Simulation summary

C12H4F4At2O2 [P-1]
functional: PET-MAD-S 1.6+D3(BJ) (machine-learned potential)
conventional cell volume: 333.2 Å³
number of atoms in the cell: 24

ThMnAl [Imma]
functional: DFT-r2SCAN
conventional cell volume: 250.3 Å³
number of formula units Z: 4
volume per atom: 20.86 Å³

KAg2PSe3S [Cm]
functional: r²SCAN+rVV10
conventional cell volume: 392.8 Å³
number of formula units Z: 2
volume per atom: 24.55 Å³

IrIn2 [Fddd]
functional: DFT-r2SCAN
conventional cell volume: 959.0 Å³
number of atoms in the cell: 48

InB3N4 [P-43m]
functional: vdW-DF2
conventional cell volume (Z = 1): 69.61 Å³
volume per atom: 8.701 Å³

K3SbTe4 [I-43m]
functional: DFT-PBE
conventional cell volume (Z = 2): 638.3 Å³
volume per atom: 39.89 Å³

Ba3ZrSn2O9 [Cmmm]
functional: vdW-DF-cx
conventional cell volume (30 atoms): 437.7 Å³
volume per atom: 14.59 Å³

MnNi6Zn2 [Fmmm]
functional: DFT-r2SCAN
conventional cell volume (Z = 4): 407.9 Å³